Computed values

1. Mg3Cd2HgTe6 in P3m1: DFT-r2SCAN atomic volume 35 Å3/atom
2. La3CuGeSe7 in P6_3, F-for-Se substitution, growth environment most conducive to this defect, lattice site 6c (0.1, 0.58, 0.26): r2SCAN+rVV10 with HSE06 band edges formation energy E_f of the defect with charge +1 for a Fermi level at the top of the valence band 0.68 eV, formation energy E_f of the defect with charge 0 for a Fermi level at the top of the valence band 2.08 eV, formation energy E_f of the defect with charge -1 for a Fermi level at the top of the valence band 2.81 eV
3. Mn3GeS7 in P1: r2SCAN+rVV10 E above hull 109 meV atom⁻¹, cohesive energy 3.91 eV per atom, density 3.38 g cm⁻³
4. Ac2BiH3 in C2/m: r2SCAN shifted to the HSE06 gap long-wavelength index of refraction 3.24, electronic contribution to the dielectric constant 10.5, refractive index at a wavelength of 589 nm 3.80, static electronic birefringence 0.113, optical anisotropy Δn (589 nm) 0.673, optical absorption edge at 1 μm⁻¹ (direct transitions only) 1.44 eV
5. CsCl3 in R-3m: MACE-MPA-0 (machine-learned potential) softest optical mode frequency at q = 0 (negative if unstable) 52.89 cm^-1
6. TaRhB in Cmcm: DFT-r2SCAN imaginary dielectric function ε_2 (interband only) at 0.5 eV 51, imaginary dielectric function ε_2 (interband only) at 0.75 eV 39, imaginary dielectric function ε_2 (interband only) at 1 eV 34, imaginary dielectric function ε_2 (interband only) at 1.25 eV 33, imaginary dielectric function ε_2 (interband only) at 1.5 eV 29, imaginary dielectric function ε_2 (interband only) at 2 eV 24
7. ZrTaC2 in P-3m1: PET-OMat-S (machine-learned potential) atomic volume 12 Å3/atom
8. Cu2Al2SeS3 in C2, Cr on Cu's site: r2SCAN with HSE06 band edges number of unpaired spins in charge state +1 4, number of unpaired spins in charge state 0 5, number of unpaired spins in charge state -1 4
9. InMoS2 in P6_3/mmc: r2SCAN+rVV10 unscreened free-electron (Drude) plasma energy 5.60 eV, minimum Drude plasma frequency over polarization directions 3.83 eV, energy of the lowest-lying plasmon 9.23 eV, fraction of incident sunlight absorbed by an opaque specimen 50 %, luminous transmittance T_lum for a 10 nm thin film 44 %, spectral width of the indefinite-permittivity range 0.00 eV
10. BaCrTeO6 in C2: r2SCAN+SOC magnetocrystalline anisotropy constant 0.029 MJ/m³, anisotropy energy E_ani 0.024 meV per magnetic atom
11. Lu3HfPd4 in Cm: vdW-DF-cx calculated band gap E_g 0.0 eV
12. V3MnIr6 in P2_1/m: DFT-r2SCAN size of the spin moment per manganese atom with spin-orbit interaction included 3.41 μB
13. Ti5Si2Bi in I4/mcm: DFT-r2SCAN principal component of the electric field gradient at the silicon site 2.36 ×10²¹ V/m², quadrupole asymmetry parameter for silicon 0.10, principal component of the electric field gradient at the bismuth site 18.0 ×10²¹ V/m², quadrupole asymmetry parameter for bismuth 0.00, magnitude of the Bi quadrupole coupling constant 184 MHz, highest NQR transition frequency for Bi 30.6 MHz
14. beta-NaFeO2-type lithium indium sulfide: DFT-PBEsol calculated band gap E_g 2.2 eV [expt.: band gap 3.56 eV (298 K)]
15. Li2NpF8 in I4/mmm: DFT-HSE06 calculated E_g^dir 3.15 eV
16. HfTe2 in P-3m1: r2SCAN, from the Fermi surface mean plasma energy ħω_p 1.79 eV
17. RuAu5Zn6 in Cmmm: DFT-r2SCAN unscreened free-electron (Drude) plasma energy 5.47 eV, minimum Drude plasma frequency over polarization directions 4.31 eV, localised surface plasmon Q factor (−ε_1/ε_2) for 633 nm light 0.58, fraction of incident sunlight absorbed by an opaque specimen 31 %, luminous transmittance T_lum for a 10 nm thin film 28 %, spectral width of the indefinite-permittivity range 0.00 eV
18. pyrite-type Ir3Te8 in R-3: DFT-PBEsol elastic modulus C33 145.3 GPa, elastic modulus C44 68.20 GPa, Hill-averaged Poisson ratio 0.213, polycrystalline longitudinal sound velocity 3.912 km s⁻¹, polycrystalline transverse sound velocity 2.361 km s⁻¹, θ_D^el 269.5 K
19. Mg3NiCu2 in Cmmm: DFT-r2SCAN optical dielectric constant (real part, 633 nm) -11, optical dielectric constant (imaginary part, 633 nm) 21
20. Sm(SeO3)Cl in Pnma, O self-interstitial, at the chemical potentials of the host's decomposition phases: r2SCAN with HSE06 band edges (remark: further charges may be stable) formation energy E_f of the defect with charge +1 for a Fermi level at the top of the valence band 1.64 eV, formation energy E_f of the defect with charge 0 for a Fermi level at the top of the valence band 2.38 eV, formation energy E_f of the defect with charge -1 for a Fermi level at the top of the valence band 5.36 eV, formation energy E_f of the defect with charge -2 for a Fermi level at the top of the valence band 8.36 eV
21. Hf2ZrVN4 in R3m, (11-20) face, 6.3 Å thick film: DFT-PBEsol electronic DOS in a window of about ±0.2 eV centered on the Fermi energy 0.511 states/eV per atom
22. BiSbSeTe2 in P2/m, under uniaxial strain of +1.5% in the [010] direction: r2SCAN+D3(BJ) softest optical mode frequency at q = 0 (negative if unstable) 39.62 cm^-1
23. Ba4PdAu in P4/mmm: DFT-r2SCAN imaginary dielectric function ε_2 (interband only) at 3 eV 6.1, imaginary dielectric function ε_2 (interband only) at 5 eV 5.1
24. MgCuAg2 in I4/mmm: DFT-r2SCAN bulk elastic modulus 95 GPa